Calculations on Sc4S (R-3m) with DFT-r2SCAN yield a unit cell volume (hexagonal axes) of 342.6 Å³ and a number of formula units Z of 3.

With DFT-PBE, we obtain for FeCoPdNi (Pmmm) a unit cell volume (Z = 1) of 49.39 Å³.

With DFT-r2SCAN, we obtain for CdI2-type TiCl2 (remark: it relaxed far from the starting structure) a unit cell volume (3 atoms) of 149.0 Å³.

With r2SCAN+D3(BJ)-ATM, we obtain for SnO2 (Ibam) a unit cell volume (Z = 12) of 608.9 Å³ and a volume per atom of 16.91 Å³.

Calculations on Ni3Al (Fm-3m) with DFT-PBEsol yield a unit cell volume of 175.3 Å³, a number of formula units Z of 4 and a volume per atom of 10.95 Å³.

With rigid-ion Morse (force field), we obtain for Ba2TiSnO6 (P4/mmm) a unit cell volume of 134.4 Å³, a number of atoms in the cell of 10 and a volume per atom of 13.44 Å³.

With SCAN, we obtain for BaSiN2 (I-42d) a unit cell volume of 230.0 Å³ and a number of formula units Z of 4.

Calculations on LaPt4Zn2Al (R-3m) with DFT-r2SCAN yield a unit cell volume (hexagonal axes) of 419.8 Å³ and a number of atoms in the cell of 24.

With PET-OMat-S (machine-learned potential), we obtain for Mo2RhNi (I4/mmm) a unit cell volume (Z = 2) of 111.7 Å³.

With DFT-r2SCAN, we obtain for Sc3NiIn5 (P-62m) a unit cell volume of 190.6 Å³, a number of formula units Z of 1 and a volume per atom of 21.18 Å³.

With r2SCAN+rVV10, we obtain for Ni2Cr2Se5 (C2/c) a unit cell volume (Z = 4) of 649.1 Å³.

Calculations on Pd3Zn (P-6m2) with optB86b-vdW yield a unit cell volume (Z = 1) of 58.45 Å³.

Calculations on NbWS2Se2 (P-6m2) with PBE+D3(BJ) yield a unit cell volume (Z = 1) of 115.2 Å³.

With DFT-r2SCAN, we obtain for BaCrS3 (P6_3/mmc) a unit cell volume of 221.2 Å³, a number of formula units Z of 2 and a volume per atom of 22.12 Å³.

Calculations on Ca2PbHfO6 (P2_1/c) with DFT-PBEsol yield a unit cell volume of 260.8 Å³, a number of atoms in the cell of 20 and a volume per atom of 13.04 Å³.

With rVV10, we obtain for GaSeI (C2/m) a unit cell volume (12 atoms) of 382.6 Å³.

Calculations on Pd2Sc23Ga7O48 (P1) with DFT-HSE06 yield a unit cell volume (Z = 1) of 912.8 Å³ and a volume per atom of 11.41 Å³.

With DFT-PBEsol, we obtain for AuSn (P4/mmm) a unit cell volume (Z = 1) of 42.38 Å³ and a volume per atom of 21.19 Å³.

Calculations on K6H2I3Cl (C2/m) with r2SCAN+rVV10 yield a unit cell volume (24 atoms) of 818.2 Å³ and a volume per atom of 34.09 Å³.

Calculations on NbSiO4 (I-4m2) with DFT-PBE yield a unit cell volume of 135.4 Å³, a number of atoms in the cell of 12 and a volume per atom of 11.28 Å³.

Calculations on Sc3Sn4B (P222_1) with DFT-r2SCAN yield a unit cell volume (64 atoms) of 1350 Å³.

With r2SCANh, we obtain for Y3BiO6 (R-3) a unit cell volume (hexagonal axes) of 928.2 Å³ and a number of atoms in the cell of 60.

Calculations on hcp Y (P63/mmc) with DFT-PBEsol yield a unit cell volume (2 atoms) of 62.72 Å³.

Calculations on WZ InP with Vashishta (force field) yield a unit cell volume (4 atoms) of 103.4 Å³.